Computed values

Calculations on Ca<sub>6</sub>Si<sub>5</sub>N<sub>2</sub> (Pmmn) with r2SCAN meta-GGA yield a mean Bader charge on calcium atoms of 1.39 e, a mean Bader charge on silicon atoms of -0.78 e and a mean Bader charge on nitrogen atoms of -2.21 e. With r²SCAN with HSE06 band edges, we obtain for Li<sub>Zn</sub> in SrZnO<sub>2</sub> (strontium zinc oxide) (Pnma) (remark: further charges may be stable) a zero-phonon energy for electron capture at a centre of charge 0 of 3.09 eV, a relaxation energy for electron capture in charge state 0 of 0.69 eV, a ⟨ħω⟩ (e⁻ capture, initial q = 0) of 55 meV, a lower limit on the Huang–Rhys factor for electron capture by a center of charge 0 of 12.6, a classical electron capture barrier for charge state 0 of 2.08 eV and a peak emission energy E<sub>em</sub> for electron capture at charge 0 (if radiative) of 2.40 eV. Calculations on Sr<sub>2</sub>Ca<sub>2</sub>Dy<sub>2</sub>NiAl<sub>2</sub>O<sub>11</sub> (C2/m) with r2SCAN meta-GGA (remark: with a line 90% as strong at 779 cm⁻¹) yield a position of the strongest Raman peak above 50 cm⁻¹ of 583 cm-1. With r2SCAN meta-GGA, we obtain for H<sub>i</sub> in Pd<sub>4</sub>Au<sub>3</sub> (Immm) a binding energy E<sub>b</sub> of one inserted H atom of 0.13 eV, a partial atomic volume of a single added H atom of 3.8 Å^3 and a change in total magnetization of the cell upon insertion of one H atom of 0.00 μ_B.